Formula & Symmetry & Method & Result & expt. \\
\hline
CaAuZnGe2 & #119 & r²SCAN & energy above hull 47 meV/atom; cohesive energy 3.39 eV/atom; states at Fermi level 0.20 per eV per atom; unenhanced Sommerfeld coefficient 2.40 mJ/(mol K²); density 7.59 g/cm³; formation energy with spin-orbit coupling -0.454 eV/atom & - \\
ScHfZrAl & #47 & r²SCAN & energy above hull 63 meV/atom; cohesive energy 5.15 eV/atom; states at Fermi level 0.89 per eV per atom; unenhanced Sommerfeld coefficient 8.40 mJ/(mol K²); density 6.86 g/cm³; formation energy with spin-orbit coupling -0.237 eV/atom & - \\
BaLaTe4 & #12 & r²SCAN+rVV10 & energy above hull 36 meV/atom; cohesive energy 4.25 eV/atom; states at Fermi level 0.36 per eV per atom; unenhanced Sommerfeld coefficient 5.10 mJ/(mol K²); density 6.05 g/cm³; formation energy with spin-orbit coupling -1.504 eV/atom & - \\
Sc2MgGa & #123 & r²SCAN & energy above hull 52 meV/atom; cohesive energy 3.51 eV/atom; states at Fermi level 0.63 per eV per atom; unenhanced Sommerfeld coefficient 5.92 mJ/(mol K²); density 3.74 g/cm³ & - \\
Y3Bi2Te & #71 & r²SCAN+rVV10 & energy above hull 0.0 meV/atom; cohesive energy 4.74 eV/atom; states at Fermi level 0.32 per eV per atom; unenhanced Sommerfeld coefficient 4.50 mJ/(mol K²); density 7.39 g/cm³; formation energy with spin-orbit coupling -1.286 eV/atom & - \\
Y2FeSi & #38 & r²SCAN & energy above hull 100 meV/atom; cohesive energy 4.82 eV/atom; states at Fermi level 0.17 per eV per atom; unenhanced Sommerfeld coefficient 1.64 mJ/(mol K²); density 4.87 g/cm³ & - \\
La2LuSe3 & #164 & r²SCAN+rVV10 & energy above hull 9 meV/atom; cohesive energy 5.65 eV/atom; states at Fermi level 0.52 per eV per atom; unenhanced Sommerfeld coefficient 7.38 mJ/(mol K²); density 7.37 g/cm³ & - \\
TaH (tantalum monohydride) & #66 & r²SCAN & energy above hull 0.0 meV/atom; cohesive energy 5.36 eV/atom; states at Fermi level 0.21 per eV per atom; unenhanced Sommerfeld coefficient 0.98 mJ/(mol K²); density 14.81 g/cm³; formation energy with spin-orbit coupling -0.217 eV/atom & TaH (phase not stated): density = 15.1 g/cm³ (298 K) \\
Au5Zn2Al2 & C2/m & r²SCAN & energy above hull 46 meV/atom; cohesive energy 3.29 eV/atom; states at Fermi level 0.26 per eV per atom; unenhanced Sommerfeld coefficient 5.49 mJ/(mol K²); density 12.92 g/cm³; formation energy with spin-orbit coupling -0.271 eV/atom & - \\
Sc2Nb4Zn3C3 & C2/c & r²SCAN & energy above hull 28 meV/atom; cohesive energy 5.64 eV/atom; states at Fermi level 0.47 per eV per atom; unenhanced Sommerfeld coefficient 13.2 mJ/(mol K²); density 6.35 g/cm³ & - \\
Y5Ga2B8 & #127 & r²SCAN & energy above hull 8 meV/atom; cohesive energy 5.74 eV/atom; states at Fermi level 0.41 per eV per atom; unenhanced Sommerfeld coefficient 14.4 mJ/(mol K²); density 5.13 g/cm³ & - \\
Ba5La3Ga4O16 & #1 & r²SCAN & energy above hull 38 meV/atom; cohesive energy 5.65 eV/atom; states at Fermi level 0.43 per eV per atom; unenhanced Sommerfeld coefficient 28.6 mJ/(mol K²); density 6.13 g/cm³ & - \\
TaV2Sb & #40 & r²SCAN & energy above hull 35 meV/atom; cohesive energy 5.17 eV/atom; states at Fermi level 0.39 per eV per atom; unenhanced Sommerfeld coefficient 3.72 mJ/(mol K²); density 10.47 g/cm³; formation energy with spin-orbit coupling -0.204 eV/atom & - \\
Sr2PtZn & #160 & r²SCAN+rVV10 & energy above hull 0.0 meV/atom; cohesive energy 3.53 eV/atom; states at Fermi level 0.52 per eV per atom; unenhanced Sommerfeld coefficient 4.88 mJ/(mol K²); density 5.57 g/cm³; formation energy with spin-orbit coupling -0.587 eV/atom & - \\
BaIr2Sn2 & #139 & r²SCAN & energy above hull 75 meV/atom; cohesive energy 4.98 eV/atom; states at Fermi level 0.86 per eV per atom; unenhanced Sommerfeld coefficient 10.15 mJ/(mol K²); density 10.82 g/cm³; formation energy with spin-orbit coupling -0.419 eV/atom & - \\
CuNi3Se8 & #12 & r²SCAN & energy above hull 38 meV/atom; cohesive energy 3.41 eV/atom; states at Fermi level 0.43 per eV per atom; unenhanced Sommerfeld coefficient 12.2 mJ/(mol K²); density 6.44 g/cm³ & - \\
YGe & #62 & r²SCAN & energy above hull 0.0 meV/atom; cohesive energy 4.97 eV/atom; states at Fermi level 0.41 per eV per atom; unenhanced Sommerfeld coefficient 1.96 mJ/(mol K²); density 5.91 g/cm³ & - \\
Sc6C2Se3S & #12 & r²SCAN & energy above hull 0.0 meV/atom; cohesive energy 5.78 eV/atom; states at Fermi level 0.34 per eV per atom; unenhanced Sommerfeld coefficient 9.7 mJ/(mol K²); density 4.52 g/cm³ & - \\
Ba2In6Ga3 & P-62m & r²SCAN & energy above hull 64 meV/atom; cohesive energy 2.86 eV/atom; states at Fermi level 0.41 per eV per atom; unenhanced Sommerfeld coefficient 10.6 mJ/(mol K²); density 6.38 g/cm³ & - \\
TlSn2Cl6 & C2/m & r²SCAN+rVV10 & energy above hull 127 meV/atom; cohesive energy 3.04 eV/atom; states at Fermi level 0.14 per eV per atom; unenhanced Sommerfeld coefficient 2.97 mJ/(mol K²); density 3.91 g/cm³; formation energy with spin-orbit coupling -1.111 eV/atom & - \\
Na3N (trisodium nitride) & #191 & r²SCAN & energy above hull 262 meV/atom; cohesive energy 1.80 eV/atom; states at Fermi level 0.05 per eV per atom; unenhanced Sommerfeld coefficient 0.48 mJ/(mol K²); density 1.73 g/cm³ & - \\
Sr2CaPt4In3 & #115 & r²SCAN & energy above hull 86 meV/atom; cohesive energy 4.37 eV/atom; states at Fermi level 0.50 per eV per atom; unenhanced Sommerfeld coefficient 11.8 mJ/(mol K²); density 9.20 g/cm³; formation energy with spin-orbit coupling -0.774 eV/atom & - \\
Y2ZnSi3 & #44 & r²SCAN & energy above hull 0.0 meV/atom; cohesive energy 4.67 eV/atom; states at Fermi level 0.18 per eV per atom; unenhanced Sommerfeld coefficient 2.52 mJ/(mol K²); density 4.74 g/cm³ & - \\
orthorhombic perovskite SrRhO3 & - & r²SCAN & energy above hull 19 meV/atom; cohesive energy 4.99 eV/atom; states at Fermi level 0.41 per eV per atom; unenhanced Sommerfeld coefficient 4.85 mJ/(mol K²); density 6.53 g/cm³ & - \\